With PBEsol+DMFT, we obtain for Ti2Al2C3 (C2/m) an electronic specific-heat coefficient γ of 6.503 mJ/(mol K²).
Calculations on the lutetium nickel oxide LuNi2O4 (Fd-3m) with r2SCAN+U yield an E_above_hull of 154 meV per atom, a density of states at the Fermi level of 0.49 per eV per atom, an unenhanced Sommerfeld coefficient γ of 8.12 mJ/(mol K²) and a density ρ of 7.45 g/cc.
With GGA-PBEsol, we obtain for cubic CsCdCl3 (Pm-3m) a min. optical phonon freq. at Γ (imag. as negative) of 47.85 cm-1, an average linear CTE at 300 K of 22.14 10⁻⁶/K, a Grüneisen constant γ at 300 K of 1.676, an isobaric heat capacity Cp at T = 300 K of 125.15 J/(mol K) and an entropy at 298.15 K of 235.50 J/(mol K).
Calculations on HfTi2IrAu2Al3 (Amm2) with r2SCAN meta-GGA yield an E_above_hull of 20 meV per atom, an E_coh per atom of 5.22 eV/atom, a density of states at the Fermi level of 0.53 per eV per atom, an unenhanced Sommerfeld coefficient γ of 11.34 mJ/(mol K²), a density ρ of 10.28 g/cc and a formation enthalpy with spin-orbit coupling of -0.753 eV/atom.
With r2SCAN meta-GGA, we obtain for the bismuth palladium oxide BiPd2O4 (P-1) an E_above_hull of 0.0 meV per atom, an E_coh per atom of 3.98 eV/atom, a density of states at the Fermi level of 0.26 per eV per atom, an unenhanced Sommerfeld coefficient γ of 4.20 mJ/(mol K²), a density ρ of 8.93 g/cc and a formation enthalpy with spin-orbit coupling of -0.801 eV/atom.
With r2SCAN meta-GGA, we obtain for the lithium gold sulfide LiAuS (Fddd) a phonon entropy Sph(50 K) of 20.7 J/(mol K), a phonon entropy Sph(100 K) of 43.2 J/(mol K), a phonon entropy Sph(200 K) of 79.5 J/(mol K), a phonon entropy Sph(298 K) of 105.3 J/(mol K), a phonon entropy Sph(600 K) of 155.1 J/(mol K) and a phonon entropy Sph(1000 K) of 192.6 J/(mol K).
With PBEsol+DMFT, we obtain for the tungsten molybdenum silicide W2MoSi6 (Fmmm) an electronic specific-heat coefficient γ of 1.521 mJ/(mol K²).
With r2SCAN meta-GGA, we obtain for the sodium zinc sulfide Na6ZnS4 (P6_3mc) a phonon entropy Sph(50 K) of 31 J/(mol K), a phonon entropy Sph(100 K) of 113 J/(mol K), a phonon entropy Sph(200 K) of 257 J/(mol K), a phonon entropy Sph(298 K) of 358 J/(mol K), a phonon entropy Sph(600 K) of 542 J/(mol K) and a phonon entropy Sph(1000 K) of 681 J/(mol K).
With r2SCAN+U, we obtain for BaMn(SO4)2 (R-3) a CV at 50 K of 48 J/(mol K), a CV at 100 K of 104 J/(mol K), a CV at 200 K of 163 J/(mol K), a CV at 298 K of 200 J/(mol K), a CV at 600 K of 258 J/(mol K) and a CV at 1000 K of 282 J/(mol K).
Calculations on the vanadium chromium boride VCrB4 (Pmma) (cell parameters taken from VWB4) with PBEsol+DMFT yield an electronic specific-heat coefficient γ of 33.810 mJ/(mol K²).
With r2SCAN meta-GGA, we obtain for D019 Mn3Ge an E_above_hull of 31 meV per atom, an E_coh per atom of 3.51 eV/atom, a density of states at the Fermi level of 0.59 per eV per atom, an unenhanced Sommerfeld coefficient γ of 5.52 mJ/(mol K²) and a density ρ of 7.21 g/cc. In experiments on Mn3Ge (phase not stated), the Sommerfeld coefficient is 22.48 mJ/(mol K²) (single crystal, fit over 2-15 K, low-temperature specific heat).
Calculations on TiAg9 (C2/m) with r2SCAN meta-GGA yield an E_above_hull of 56 meV per atom, an E_coh per atom of 3.01 eV/atom, a density of states at the Fermi level of 0.40 per eV per atom, an unenhanced Sommerfeld coefficient γ of 9.3 mJ/(mol K²) and a density ρ of 9.83 g/cc.